First-principles data

Task: estimate the r2SCAN result for TiNa2TeO6 (R3).
Answer: lowest zone-center optical phonon frequency (negative if imaginary) 163.1 cm^-1

Q: What does r2SCAN give for CaPuPd2P2 (P-3m1)?
A: The net spin moment is 0.0 μB per atom.

Task: estimate the r²SCAN+D3(BJ) result for C2I4O2Pt2 (C2/c) (-0.75% biaxial strain in the (001) plane).
Answer: cell parameter a 10.59 Å, lattice parameter b 8.903 Å, lattice constant c 13.10 Å, crystal density 5.517 g/cc, average distance from each atom to its closest neighbor 1.879 Å and minimum first-shell distance around Pt 1.845 Å

Q: What does r2SCAN give for YAu2O4 (C2/c)?
A: The band gap pressure coefficient is -0.9 meV/GPa, the calculated band-gap deformation potential dE_g/d ln V is 0.15 eV, the calculated slope of the minimum direct gap vs. ln(V/V_0) is 0.29 eV, the slope of ln(magnetic moment) vs. ln(volume) is 0.19 and the bulk modulus (K) is 159 GPa.